Computed values

r²SCAN+rVV10 run on CoPdSi₄ (space group R-3m), cell parameters taken from RuPdSi₄ finished: DOS within ~0.2 eV of EF = 0.188 states/eV per atom
r²SCAN run on TiMnFeSb (space group F-43m) finished: magnetic moment on the titanium atom = -1.09 μB, magnetic moment on the manganese atom = 3.29 μB, magnetic moment on the iron atom = 2.55 μB
PBEsol+Gutzwiller run on Zr5Co4Ni (space group P4/mmm), bands: pbesol finished: m*/m_band (Gutzwiller approximation) = 1.18, electronic specific heat coefficient per formula unit (Gutzwiller approximation) = 28.9 mJ/(mol K²), √⟨m_z²⟩ on the most magnetic site (DFT+Gutzwiller) = 1.46 μB
r²SCAN run on LaSc₅Ir₄ (space group P4/mmm) finished: reflectivity (450 nm) = 45 %, reflectivity (550 nm) = 55 %, reflectivity (633 nm) = 62 %, reflectivity (650 nm) = 63 %
r²SCAN run on Sr₂Ni₁₅Cu₂ (space group R-3m) finished: Ni 3d orbital occupancy per atom = 8.9, band center ε_3d − EF of occupied Ni states = -2.01 eV, Cu 3d orbital occupancy per atom = 9.8, band center ε_3d − EF of occupied Cu states = -2.89 eV
r²SCAN+U+rVV10 run on TiIBr (space group Pmn2₁) finished: E above hull = 7 meV per atom, theoretical density = 4.53 g cm⁻³, spin-orbit-corrected formation energy per atom = -1.224 eV per atom
r²SCAN run on FeCoSn₂ (101) surface (space group P2/m), terminated by half a plane of Sn over half a plane of Fe, half a plane of Sn and 2 Sn finished: half the trace of the surface stress tensor (tensile positive) = 1.5 N/m
r²SCAN run on ScAu₈ (space group I4/mmm) finished: Fermi-level DOS projected onto Sc 3d orbitals (per eV per Sc atom) = 0.80, Fermi-level DOS projected onto Au 5d orbitals (per eV per Au atom) = 0.11